DFT results

| compound | space group | method | result |
|---|---|---|---|
| Li₂VF₆ | P3̄m1, #164 | PBE+D3(BJ) | cell volume V (Z = 1) 134.9 Å³; volume per atom 14.99 Å³ |
| Pb₂ZrSnO₆ | P4mm, #99 | DFT (LDA) | cell volume V 137.3 Å³; number of formula units Z 1 |
| Sr₂LaTaO₆ | C2/m, #12 | MACE-MPA-0 (machine-learned potential) | cell volume V (20 atoms) 311.2 Å³; volume per atom 15.56 Å³ |
| LiMnPtSn | F4̄3m, #216 | DFT-r2SCAN | cell volume V (Z = 4) 254.9 Å³ |